DFT results

When La₃TiP₅ (P6₃/mcm) is calculated with r2SCAN, the ⟨ε_2^inter⟩ (800–2500 nm) is 13.

When Ba₂Rh₂Zn (Immm) is calculated with r2SCAN, the ⟨ε_2^inter⟩ (800–2500 nm) is 24.

When Zr2BiSb (P63/mmc) is calculated with r2SCAN+rVV10, the ⟨ε_2^inter⟩ (800–2500 nm) is 32.

We ran r2SCAN on Rh₅Ir₄Cu (P4/mmm) and found that its ⟨ε_2^inter⟩ (800–2500 nm) is 87.

When TiAl (I4₁/amd) is calculated with r2SCAN, the ⟨ε_2^inter⟩ (800–2500 nm) is 36.

We ran r2SCAN on ZrMoAl6 (P4/mmm) and found that its ⟨ε_2^inter⟩ (800–2500 nm) is 19.

When Ba₂Pd₃ (Cmce) is calculated with r2SCAN, the ⟨ε_2^inter⟩ (800–2500 nm) is 17.

We ran r2SCAN on NbPdGe (Pnma) and found that its ⟨ε_2^inter⟩ (800–2500 nm) is 31.

When Ba₂Au₃ZnBi₄ (P4̄m2) is calculated with r2SCAN+rVV10, the ⟨ε_2^inter⟩ (800–2500 nm) is 24.

We ran r2SCAN on LiPdH (P4/mmm) and found that its ⟨ε_2^inter⟩ (800–2500 nm) is 0.20.

When Ni₃Rh₂ (R3̄m) is calculated with r2SCAN, the ⟨ε_2^inter⟩ (800–2500 nm) is 61.

We ran r2SCAN on MgZrAuIn (Pmmm) and found that its ⟨ε_2^inter⟩ (800–2500 nm) is 25.

We ran r2SCAN on USiSe (I4/mmm) and found that its ⟨ε_2^inter⟩ (800–2500 nm) is 16.

When TiPt12Sn3 (P4/mmm) is calculated with r2SCAN, the ⟨ε_2^inter⟩ (800–2500 nm) is 28.

When Zr₂VAl (P4/mmm) is calculated with r2SCAN, the ⟨ε_2^inter⟩ (800–2500 nm) is 28.

We ran r2SCAN+rVV10 on Ba2Pt4AgBi3 (P-4m2) and found that its ⟨ε_2^inter⟩ (800–2500 nm) is 20.

We ran r2SCAN on V₂CS (R3̄m) and found that its ⟨ε_2^inter⟩ (800–2500 nm) is 44.

When LaNi2PN (Cmcm) is calculated with r2SCAN, the ⟨ε_2^inter⟩ (800–2500 nm) is 28.

We ran r2SCAN on TiAuZn₆ (P4/mmm) and found that its ⟨ε_2^inter⟩ (800–2500 nm) is 31.

When MgCoSi₂ (Cmcm) is calculated with r2SCAN, the ⟨ε_2^inter⟩ (800–2500 nm) is 12.

When YTi2Ge2 (I4/mmm) is calculated with r2SCAN, the ⟨ε_2^inter⟩ (800–2500 nm) is 20.

We ran r2SCAN on Fe₂CoInN (P4/mmm) and found that its ⟨ε_2^inter⟩ (800–2500 nm) is 27.

We ran r2SCAN on HfTiBiP (P3̄m1) and found that its ⟨ε_2^inter⟩ (800–2500 nm) is 36.

When NdNi₂As₂ (P4/nmm) is calculated with r2SCAN, the ⟨ε_2^inter⟩ (800–2500 nm) is 34.